- cubic perovskite lead titanium oxide: PET-OMat-S+D3(BJ) (machine-learned potential) cell volume V 61.35 Å³, number of atoms in the cell 5, volume per atom 12.27 Å³
- AgZnCdAlS₄ [I4̄]: CAM-B3LYP cell volume V (Z = 2) 353.7 Å³
- Nb₃W₃Zn₄ [Amm2]: PET-OMat-S (machine-learned potential) unit cell volume 317.5 Å³, number of formula units Z 2
- Na₂ThTeO₆ [R3̄]: r²SCAN cell volume V (hexagonal axes, Z = 3) 409.8 Å³
- Hf₃NbC₄ [R3̄m]: r²SCAN cell volume V (hexagonal axes, Z = 3) 291.6 Å³
- BiSbS2O6F2 [Pm]: LDA unit-cell volume (12 atoms) 195.1 Å³, volume per atom 16.25 Å³
- Zn₃SeS₂ [Pmn2₁]: HSE06 cell volume (12 atoms) 251.8 Å³
- Sn₂GePb [Pmm2]: PET-OMAD-S (machine-learned potential) unit cell volume (4 atoms) 132.7 Å³, volume per atom 33.17 Å³
- vanadium monocarbide [P6₃/mmc]: PBE unit cell volume (8 atoms) 72.80 Å³, volume per atom 9.100 Å³
- RbMgCl3 [Pm-3m]: r²SCAN conventional cell volume (Z = 1) 125.3 Å³, volume per atom 25.07 Å³
- CaRu₂P₂ [I4/mmm]: r²SCAN unit cell volume (Z = 2) 161.8 Å³
- cerium tritelluride [Cmcm]: PBE+D3(BJ) unit cell volume (Z = 4) 473.5 Å³, volume per atom 29.60 Å³
- bcc wolfram: PW91 conventional cell volume 32.19 Å³, number of atoms in the cell 2, volume per atom 16.09 Å³
- ZrAuGa₂ [P4/mmm]: r2SCAN+rVV10 volume of the conventional unit cell (Z = 1) 69.00 Å³
- CsMgZn₃As₃ [Pmm2]: PBEsol volume of the unit cell 186.5 Å³, number of atoms in the cell 8
- Sr8Fe2P2S7 [C2/m]: r2SCAN+rVV10 volume of the unit cell 947.7 Å³, number of atoms in the cell 38
- ordered Si₀.₅Ge₀.₅C [Cm]: PET-OMat-S (machine-learned potential) volume of the conventional unit cell (24 atoms) 271.6 Å³
- WMoS₂Se₂ [P3m1]: GFN1-xTB (tight binding) unit-cell volume 219.2 Å³, number of formula units Z 2
- Hf₂W [C2/m]: PBEsol unit cell volume (12 atoms) 230.5 Å³
- CaAuCl [R-3m]: r²SCAN unit cell volume (hexagonal axes) 488.7 Å³, number of formula units Z 6
- BaIrGa [P4/nmm]: r²SCAN volume of the unit cell (Z = 2) 149.0 Å³
- GaBiTa₂O₈ [Cm]: r²SCAN unit cell volume 303.0 Å³, number of formula units Z 2
- CoOs₂F₁₂ [P1̄]: r2SCAN+U+rVV10 unit cell volume (Z = 1) 190.5 Å³, volume per atom 12.70 Å³
- WO₂Cl [P4/mmm]: PET-OMat-S (machine-learned potential) volume of the conventional unit cell (Z = 1) 75.22 Å³, volume per atom 18.81 Å³